{"compound": "LiSmGe", "space_group": "#189", "method": "HSE06 hybrid DFT", "undoped Seebeck coefficient with scattering by density of states (300 K) [μV/K]": -67, "undoped Seebeck coefficient with scattering by density of states (600 K) [μV/K]": -52, "undoped Seebeck coefficient with scattering by density of states (900 K) [μV/K]": -44}
{"compound": "Ta2WMo2", "space_group": "#42", "system": "(010) slab, film thickness 4.6 Å", "method": "HSE06 hybrid DFT", "theoretical band gap [eV]": 0.00}
{"compound": "chalcopyrite In0.5Ga0.5P", "system": "temperature: 300, bands: hse06, carriers: holes, doping: 19", "method": "strained cells' levels (r2SCAN, without spin-orbit coupling)", "holes' deformation potential [eV]": 1.7}
{"compound": "Y3RhPt2Zn2Sn", "space_group": "#38", "method": "r2SCAN meta-GGA", "remark": "metallic, and in good metals electrons carry most of the heat", "bulk over shear modulus": 3.26, "longitudinal sound speed [km/s]": 4.11, "transverse sound speed [km/s]": 1.92, "mean sound speed [km/s]": 2.16, "Debye temperature [K]": 236, "minimum lattice thermal conductivity [W/(m K)]": 0.60}
{"compound": "V3Mn2Rh", "space_group": "#123", "method": "r2SCAN meta-GGA", "remark": "may be wrong, to judge by measurements", "Curie temperature [K]": 2280, "mean field temperature [K]": 3230, "Curie Weiss temperature [K]": -4780, "magnon bandwidth [meV]": 883}
{"compound": "B4PAsSb2", "space_group": "Pmm2", "system": "at 6 GPa", "method": "PET-OMat-S (machine-learned potential)", "volume [Å³/atom]": 14.8}
{"compound": "RhPdAgSn", "space_group": "#216", "method": "r2SCAN meta-GGA", "states at Fermi level with spin-orbit coupling [per eV per atom]": 0.57}
{"compound": "Hf2Ti2Al3", "space_group": "#191", "method": "r2SCAN meta-GGA", "theoretical band gap with spin-orbit coupling [eV]": 0.00}
{"compound": "RbLiZn2O3", "space_group": "#136", "method": "r2SCAN meta-GGA", "formation energy [eV/atom]": -1.69}
{"compound": "a-C79B12H9 (2.801 g/cm3)", "method": "r2SCAN+rVV10", "remark": "a learned potential made the glass; the glass is under strong stress; this method failed its lab check; its conductivities tend to be low", "Allen-Feldman thermal conductivity (600 K) [W/(m K)]": 3.09}
{"compound": "Sr2ScAlO5", "space_group": "#46", "system": "n-type conduction", "method": "HSE06 + spin-orbit coupling", "highest power factor over relaxation time (300 K) [×10¹⁰ W/(m K² s)]": 3.0, "highest power factor over relaxation time (600 K) [×10¹⁰ W/(m K² s)]": 8.0, "highest power factor over relaxation time (900 K) [×10¹⁰ W/(m K² s)]": 14}
{"compound": "Si5Ge3Sn2", "space_group": "Cm", "method": "SevenNet-0 (machine-learned potential)", "formation energy [eV/atom]": 0.05}
{"compound": "Sr3Ti2VO9", "space_group": "#12", "method": "r2SCAN+U", "energy above hull [meV/atom]": 3, "density [g/cm³]": 5.18}
{"compound": "La2Rh3Ir2B4", "space_group": "#69", "method": "r2SCAN meta-GGA", "interband ε2 (3 eV)": 12, "interband ε2 (5 eV)": 9.9}
{"compound": "Sc3Ti2NbN6", "space_group": "C2/m", "method": "r2SCAN meta-GGA", "unscreened plasma energy of free electrons [eV]": 5.26, "least unscreened plasma energy over polarisations [eV]": 4.96, "lowest plasmon [eV]": 13.76, "plasmonic quality −ε1/ε2 at 633 nm": 1.2, "sunlight absorbed by an opaque piece [%]": 39, "daylight through a 10 nm film [%]": 68}
{"compound": "NbPd12Cu6", "space_group": "#148", "method": "r2SCAN meta-GGA", "electrons per atom (filled shells, Nb 4d)": 3.8, "band centre from the Fermi level (filled shells, Nb 4d) [eV]": -3.42, "electrons per atom (filled shells, Pd 4d)": 9.4, "band centre from the Fermi level (filled shells, Pd 4d) [eV]": -2.84, "electrons per atom (filled shells, Cu 3d)": 9.8, "band centre from the Fermi level (filled shells, Cu 3d) [eV]": -2.24}
{"compound": "monoclinic ZnAs2", "method": "G₀W₀@HSE06 with spin-orbit coupling", "inversion energy by G0W0 (negative if inverted) [eV]": 1.16, "margin of the class by G0W0 [eV]": 1.16}
{"compound": "P63mc ZnO(10-10) on 6H SiC(0001)B", "method": "r2SCAN+rVV10 with HSE06 band edges", "remark": "this method missed its lab check", "valence offset (film less substrate) [eV]": -2.25, "conduction offset (film less substrate) [eV]": -2.64}
{"compound": "Ca4Pt3Ge", "space_group": "#25", "method": "r2SCAN meta-GGA", "plasma frequency [eV]": 3.18, "rms Fermi velocity [×10⁵ m/s]": 4.39, "resistivity times mean free path [×10⁻¹⁶ Ω m²]": 24.5, "lowest plasma frequency [eV]": 1.48, "highest plasma frequency [eV]": 3.89, "resistivity times mean free path along best axis [×10⁻¹⁶ Ω m²]": 17.1}
{"compound": "AgRh5S8", "space_group": "#216", "method": "r2SCAN meta-GGA", "colour CIELAB (L*)": 71, "colour CIELAB (a*)": 0.00, "colour CIELAB (b*)": 0.00, "colour CIELAB (C*)": 0.00}
{"compound": "HgGa4P4Se", "space_group": "#160", "system": "H interstitial, at the defect's most favorable μ limit", "method": "r2SCAN with HSE06 band edges", "formation energy with Fermi level at valence band top (charge +1) [eV]": 0.82, "formation energy with Fermi level at valence band top (charge -1) [eV]": 3.21}
{"compound": "Sc5Pd4Pt5ZnSn4", "space_group": "#82", "system": "(130) slab", "method": "r2SCAN meta-GGA", "surface energy [J/m2]": 1.35}
{"compound": "Ca3IrIn3Ge2", "space_group": "#157", "system": "As on the Ge site, 1 in every 6 substituted", "method": "PET-MAD-S 1.6 (machine-learned potential)", "substitution energy [eV]": -1.13}
{"compound": "Ta5Mo3", "space_group": "P2/m", "method": "r2SCAN meta-GGA", "volume [Å³/atom]": 17.0}
{"compound": "Ca2BiVO6", "space_group": "#36", "system": "Pb on the Bi site, at the defect's most favorable μ limit", "method": "r2SCAN with HSE06 band edges", "formation energy with Fermi level at valence band top (charge 0) [eV]": 0.54, "formation energy with Fermi level at valence band top (charge -1) [eV]": 2.04}
{"compound": "CsTl(BH4)2", "space_group": "R-3m", "method": "r2SCAN meta-GGA", "nearest neighbours (B–H) [Å]": 1.23, "nearest neighbours (Tl–H) [Å]": 2.91, "nearest neighbours (Cs–H) [Å]": 3.04}
{"compound": "Ca2ZnGe3", "space_group": "#194", "method": "r2SCAN meta-GGA", "theoretical band gap [eV]": 0.00}
{"compound": "PdZrF6", "space_group": "#225", "method": "HSE06 hybrid DFT", "volume [Å³/atom]": 18.2}
{"compound": "ScTiFe4", "space_group": "#216", "method": "r2SCAN meta-GGA", "states at the Fermi level per eV per atom of its element (Sc 3d)": 0.25, "states at the Fermi level per eV per atom of its element (Ti 3d)": 0.31, "states at the Fermi level per eV per atom of its element (Fe 3d)": 0.34}
{"compound": "ScAgInSn", "space_group": "#47", "method": "r2SCAN meta-GGA", "states at the Fermi level [per eV per atom]": 0.32}
{"compound": "NbRu2Pt", "space_group": "P4/mmm", "method": "r2SCAN meta-GGA", "remark": "metallic, and in good metals electrons carry most of the heat", "electronic thermal conductivity by Wiedemann Franz at 300 K [W/(m K)]": 63, "bulk over shear modulus": 1.71, "longitudinal sound speed [km/s]": 6.14, "transverse sound speed [km/s]": 3.52, "mean sound speed [km/s]": 3.91, "Debye temperature [K]": 474, "minimum lattice thermal conductivity [W/(m K)]": 1.2}
{"compound": "USb2O6", "space_group": "#12", "method": "r2SCAN and r2SCAN+rVV10", "electronic permittivity": 5.26, "ionic permittivity": 12.3, "refractive index": 2.29, "birefringence": 0.249, "reflectance below the gap": 0.154, "electronic polarisability [Å³ per formula unit]": 18.5}